| formula | space group | functional | result |
|---|---|---|---|
| RbSm3F10 | Fm-3m | DFT (r2SCAN) | unit cell volume 1673 Å³; number of atoms in the cell 112; volume per atom 14.94 Å³ |
| HgSn12Se24 | R-3, #148 | r2SCAN+rVV10 | unit cell volume (hexagonal axes) 2981 Å³; number of atoms in the cell 111 |
| CdAg5 | F-43m | hybrid DFT (HSE06) | unit cell volume (Z = 4) 469.8 Å³ |
| TlZnCl3 | Cmcm, #63 | r2SCAN+rVV10 | unit cell volume (20 atoms) 463.2 Å³ |